Simulation summary

| Compound | Symmetry | Functional | Remark | ΔE_mix vs. F-43m MgNiSb and F-43m MgAgSb [meV atom⁻¹] |
|---|---|---|---|---|
| Mg4NiAg3Sb4 | P-43m | DFT-PBEsol | doubtful | -3.534 |